Calculated properties

When C10H17O2PS [C2] is calculated with r²SCAN+rVV10, the effective hole mass m_h parallel to [101] is 6.3 m0 and the m_h* along b is 13 m0.

When BaCu₂GeSeS₃ [#1] is calculated with DFT-r2SCAN, the hole effective mass m_h* at 9° to the [11̄1] axis is 0.49 m0, the hole effective mass m_h* at 10° to the [101̄] axis is 0.72 m0 and the effective mass of holes at 7° to the b-axis is 1.2 m0.

We ran r²SCAN+rVV10 on USnS₄ [#12] and found that its hole effective mass at 8 degrees from the crystallographic c direction is 0.97 m0, its m_h* along b is 1.5 m0 and its hole eff. mass (8° from bc-plane normal) is 9.1 m0.

We ran DFT-r2SCAN on AlTaO4 [P21/c] and found that its hole effective mass at 17 degrees from the crystallographic c direction is 1.7 m0, its m_h* along b is 2.0 m0 and its hole eff. mass (17° from bc-plane normal) is 5.4 m0.